First-principles data

We ran r2SCAN+SOC on InGa₂P₂As (Imm2) and found that its unit cell volume is 273.6 Å³ and its number of atoms in the cell is 12. We ran DFT (r2SCAN) on V₂Co₃Pt (Cmmm) and found that its unit cell volume (Z = 2) is 146.4 Å³. We ran r2SCAN+rVV10 on β-vanadium pentoxide and found that its unit cell volume (Z = 2) is 156.0 Å³. When manganese (Fm3̄m) is calculated with AM05 (remark: doubtful), the unit cell volume (4 atoms) is 41.07 Å³. When LaYGaIn (F4̄3m) is calculated with DFT (LDA), the unit cell volume is 402.0 Å³ and the number of formula units Z is 4. When Zn₂Ta₂O₇ (C2/m) is calculated with DFT (r2SCAN), the unit cell volume (22 atoms) is 295.7 Å³. We ran r2SCAN+rVV10 on SrLaTl₂As₃ (P2₁/m) and found that its unit cell volume (Z = 2) is 415.1 Å³ and its volume per atom is 29.65 Å³. When Co₃Si₂ (P4/mmm) is calculated with SevenNet-0 (machine-learned potential), the unit cell volume is 109.0 Å³ and the number of formula units Z is 2. We ran DFT (PBE) on Sn₄SSe₇ (C2) and found that its unit cell volume (24 atoms) is 820.2 Å³. We ran PET-OMat-S (machine-learned potential) on FeSb2O6 (P42/mnm) and found that its unit cell volume is 214.5 Å³, its number of atoms in the cell is 18 and its volume per atom is 11.92 Å³. When NaHgSn (P6₃/mmc) is calculated with r2SCAN+rVV10, the unit cell volume (6 atoms) is 147.2 Å³. When Ru₂MnGe (Cmcm) is calculated with DFT (r2SCAN), the unit cell volume (16 atoms) is 214.7 Å³.